| compound | space group | case | theory | remark | result | experiment |
|---|---|---|---|---|---|---|
| MgMnVS4 | Imm2 | - | r2SCAN | - | nearest neighbours (V–S) 2.39 Å; nearest neighbours (Mg–S) 2.41 Å; nearest neighbours (Mn–S) 2.44 Å | - |
| titanium tin platinum sulfide Ti₂SnPtS₈ | #156 | - | r²SCAN+rVV10 | - | computed widest gap near the Fermi level 0.384 eV; computed gap between filled and empty levels 0.384 eV | - |
| C₄H₄I₂ | #2 | - | r²SCAN+D4 | - | mean electron effective mass 1.79 m_e | - |
| eta-TiNi₃ | - | - | optB86b-vdW | - | formation energy -0.51 eV/atom | formation enthalpy = -140.16 kJ/mol, or -0.36317 eV/atom (298 K) |
| silver tin vanadium oxide AgSnVO₅ | #15 | - | r2SCAN | - | electrons per atom (filled shells, V 3d) 2.9; band centre from the valence band top (filled shells, V 3d) -4.43 eV; electrons per atom (filled shells, O 2p) 4.9; band centre from the valence band top (filled shells, O 2p) -3.36 eV | - |
| Bi3Ir on amorphous HfO2 | - | - | r2SCAN | a learned potential made the glass | work function of the parted electrode 3.944 eV; unrelaxed work of separation 0.184 J/m² | - |
| Pt₃Cu₁₂Au intermetallic | #123 | - | r2SCAN | - | states at the Fermi level 0.29 per eV per atom | - |
| Rb₂TcI₄Br₂ | #139 | - | r²SCAN+rVV10 | - | computed least direct gap 1.15 eV; computed band gap with spin-orbit coupling 1.03 eV | - |
| Li4Sn3O8 | R-3m | - | HSE06 | - | computed band gap 3.99 eV | - |
| In₃Ga₂Sb₃Te₃ | #25 | - | PET-OMat-S (machine-learned potential) | - | bulk modulus 23 GPa | - |
| rock-salt calcium selenide | - | uniaxial [111] strain of +1% | LDA | - | computed band gap 1.69 eV | unstrained CaSe (NaCl structure, Fm-3m): band gap = 3.85 eV (2 K, indirect, X-Gamma) |
| BiClTe/BiOI bilayer | - | - | HSE06 with r²SCAN's spin-orbit shift | - | computed lower sheet's gap 2.01 eV; computed upper sheet's gap 1.54 eV | - |
| rubidium vanadium oxide Rb₂V₄O₉ | #84 | - | r²SCAN+U shifted to the HSE06 gap | - | onset of direct absorption at 1 per μm 3.80 eV; computed onset above band gap 0.00 eV; onset of direct absorption at 10 per μm 4.33 eV; direct absorption at 589 nm 0.00 per μm; efficiency of an ideal solar cell 0.5 μm thick by direct absorption 0.2 % | - |
| NF₃ (nitrogen trifluoride) | #186 | (101̄0) face | r2SCAN | - | surface ionization energy 9.04 eV | - |
| Mg₃Sn₄GeO₈ | #6 | - | r²SCAN0 | - | computed band gap 2.08 eV | - |
| copper molybdate-III | #2 | temp. 300 K | r2SCAN | - | median speed (heat carriers along the worst direction) 1.4 km/s; median lifetime (heat carriers along the worst direction) 9.7 ps | - |
| Ni₂SnCuIn₂ intermetallic | #156 | - | PBEsol | - | volume 17.5 Å³/atom | - |
| α-CsPbI3 | Pm-3m | - | r²SCAN shifted to the HSE06 gap+SOC | - | refractive index at long wavelengths 2.58; electronic permittivity 6.65; refractive index at 589 nm 2.69; onset of direct absorption at 1 per μm 0.76 eV; computed onset above band gap 0.31 eV; onset of direct absorption at 10 per μm 1.79 eV | CsPbI3 (phase not stated): refractive index = 2.46 (at 435 nm) |
| Zr₃Te₂S₄ | #156 | - | r²SCAN+rVV10 | - | bulk modulus 32 GPa | - |
| C₁₀H₁₄Cl₄ | #4 | - | r²SCAN+rVV10 | - | nearest neighbours (C–H) 1.08 Å; nearest neighbours (C–C) 1.33 Å; nearest neighbours (C–Cl) 1.74 Å | - |
| strontium aluminum selenide SrAl₂Se₄ | #66 | temp. 300 K | r²SCAN+rVV10 | - | cubic forces at classical thermal displacements percent of harmonic 17; four phonon percent of heat carrying phonons scattering 7; tunnelling percent of conductivity 5 | - |
| TiₓZr₁₋ₓS₂ (x = 0.487) | #164 | configurationally random alloy | HSE06 | - | computed least direct gap 1.67 eV; computed gap bowing 0.27 eV | - |
| titanite-type CaAlSiO₄F | - | - | r2SCAN | - | energy above hull 0.0 meV/atom; cohesive energy 6.26 eV/atom; density 3.44 g/cm³ | - |
| RbAlAs₂O₇ | #2 | conduction electrons | HSE06+SOC | - | Seebeck coefficient at 600 K (doping 1e+18 per cm³) -488 μV/K; Seebeck coefficient at 600 K (doping 1e+19 per cm³) -293 μV/K; Seebeck coefficient at 600 K (doping 1e+20 per cm³) -121 μV/K | - |
| PtAg₃ intermetallic | #221 | - | r2SCAN | - | highest mode slope 3.4 cm-1/GPa; highest mode Gruneisen parameter 2.65; least Gruneisen parameter of modes from 50 cm-1 2.4; bulk modulus 136 GPa | - |
| AgTe₂Se | #107 | - | r²SCAN+rVV10 | - | volume 25.7 Å³/atom | - |
| PrBiCu₂O₂S₂ | #99 | - | r2SCAN | 4f levels left out | energy above hull 0.0 meV/atom; density 7.28 g/cm³; formation energy with spin-orbit coupling -1.421 eV/atom | - |
| yttrium bismuth palladium selenide Y₁₂Bi₃PdSe₈ | #12 | - | r²SCAN+rVV10 | - | volume 25.5 Å³/atom | - |
| AgCu3Se2 | C2/m | - | r2SCAN | - | reflectance (450 nm) 37 %; reflectance (550 nm) 41 %; reflectance (633 nm) 41 %; reflectance (650 nm) 41 % | - |
| bixbyite In2O3 | Ia-3 | Ga on In's site next to Si on In's site | r2SCAN | - | lowest energy found relative to the nearest pair (charge +1, 5.08 Å apart) 0.29 eV; lowest energy found relative to the nearest pair (charge +1, 5.13 Å apart) 0.24 eV | - |
| HfTa2As2Se | P-6m2 | - | r2SCAN | - | formation energy -0.76 eV/atom | - |
| BaRuO4Cl | P-1 | - | r2SCAN | - | magnetisation 0.078 T | - |